Ba₂InO₃Cl (space group P4/nmm) by r2SCAN+rVV10 → O p character of the valence band edge 92 %
Nb3Pd8In7 (space group P4/mmm) by r²SCAN → ΔHf -0.48 eV/atom
1T-titanium disulfide by r2SCAN+D4 → theoretical band gap Eg 0.17 eV [measured: band gap 0.3 eV (CdI2 type, single crystal)]
NaCaBiSe₃ (space group Cc) by r2SCAN+rVV10 → ΔHf -1.33 eV/atom